formula; symmetry; method; volume at 300 K with vibrations by r2SCAN [Å³ per atom]
monoclinic Ga2Ge3La2; C2/m; r²SCAN, at 300 K with vibrations; 24.09
orthorhombic AlBaLaO4; P2_12_12_1; r²SCAN, at 300 K with vibrations; 15.14
orthorhombic BFeSi; Cmcm; r²SCAN, at 300 K with vibrations; 10.11